Within r2SCAN+rVV10, C16H12Cl3NO4 (space group P1, triclinic) is found to have a ΔE_hull of 351 meV atom⁻¹, an E_coh per atom of 4.95 eV per atom and a calculated density of 1.61 g/cm^3. Hf2TaGa2 (space group P4/mbm) was studied in r²SCAN, where its elastic tensor component C11 equals 277 GPa, its elastic tensor component C12 equals 76.4 GPa, its elastic tensor component C13 equals 104 GPa, its elastic tensor component C33 equals 210 GPa, its elastic tensor component C44 equals 123 GPa and its elastic tensor component C66 equals 97.6 GPa. Within r²SCAN, Na3B20 (space group Cmmm) is found to have a shortest B–B distance of 1.64 Å and a shortest Na–B bond length of 2.67 Å. ZnIn2Te3S (space group P1, triclinic) was studied in r2SCAN+rVV10, where its elastic tensor component C24 equals 5.2 GPa, its elastic tensor component C25 equals 0.3 GPa, its elastic tensor component C26 equals -5.1 GPa, its elastic tensor component C34 equals 5.1 GPa, its elastic tensor component C35 equals 4.9 GPa and its elastic tensor component C36 equals -1.6 GPa. BaNi2V2O8 (space group R-3) was studied in r2SCAN+U, where its ΔE_hull equals 0.0 meV atom⁻¹ and its calculated density equals 4.88 g/cm^3. Within r2SCAN+rVV10, Ge(SO4)2 (germanium(IV) sulfate) (space group C2/c, monoclinic) (at 300 K) is found to have a cubic anharmonic force as a percentage of the harmonic force at classical thermal displacements of 12, a four-phonon percentage of the total scattering rate of heat-carrying phonons of 20 and a 100 × κ_C/(κ_P + κ_C) of 8. Within r²SCAN, a configurationally random alloy of Co0.5Fe0.5Sn2 (space group I4/mcm, tetragonal) is found to have an E_f of 0.1 eV per atom. Within r²SCAN, Ca2Pt4Zn3 (space group Cmce, orthorhombic) is found to have a ρλ along the worst axis of 26.5 ×10⁻¹⁶ Ω m².